optB88-vdW run on Cd12Ge17B8O58 in P-4, No. 81 finished: unit-cell volume (95 atoms) = 1078 Å³, volume per atom = 11.35 Å³
r²SCAN+rVV10 run on beta-BaZn2P2 finished: volume of the unit cell = 209.5 Å³, number of formula units Z = 2